Computed values

r2SCAN+rVV10 and r2SCAN predicts that monoclinic ordered Sn0.25Ge0.75S (Pm, No. 6) has a strongest Raman line of 213 cm-1, a strongest Raman line percent of area of 15, a strongest Raman line efficiency of 6800 ×10⁻⁹ per cm per sr, a total Raman efficiency of 47000 ×10⁻⁹ per cm per sr and a mean electronic permittivity of 11.29.
r2SCAN meta-GGA predicts that CNAS (Ca3Al3NbSi2O14) has a strongest Raman line of 818 cm-1, a strongest Raman line percent of area of 18, a strongest Raman line efficiency of 33 ×10⁻⁹ per cm per sr, a total Raman efficiency of 180 ×10⁻⁹ per cm per sr and a mean electronic permittivity of 3.16.
r2SCAN meta-GGA gives monoclinic LaY15O24 (C2, No. 5) a strongest Raman line of 367 cm-1, a strongest Raman line percent of area of 21, a strongest Raman line efficiency of 46 ×10⁻⁹ per cm per sr, a total Raman efficiency of 220 ×10⁻⁹ per cm per sr and a mean electronic permittivity of 3.77.
r2SCAN meta-GGA gives Zn2Te3O8 (C2/c) a strongest Raman line of 718 cm-1, a strongest Raman line percent of area of 30, a strongest Raman line efficiency of 500 ×10⁻⁹ per cm per sr, a total Raman efficiency of 1700 ×10⁻⁹ per cm per sr and a mean electronic permittivity of 4.06.